DFT results

Within r2SCAN, BaSb₂O₆ (barium antimonate) [P-31m, No. 162] is found to have a depth of the self-trapped hole's level of 2.70 eV and a hole self-trapping energy of 1.01 eV.